First-principles data

Crystal, Symmetry, Method, Plasma frequency [eV], Rms Fermi velocity [×10⁵ m/s], Resistivity times mean free path [×10⁻¹⁶ Ω m²], Lowest plasma frequency [eV], Highest plasma frequency [eV], Resistivity times mean free path along best axis [×10⁻¹⁶ Ω m²]
La3Zn2Si4, C2/m, DFT (r2SCAN), 3.05, 4.86, 26.9, 2.51, 3.36, 23.6
Mg₄Pt₂In₅, P2/m, DFT (r2SCAN), 5.68, 8.71, 14.1, 4.84, 6.31, 11.7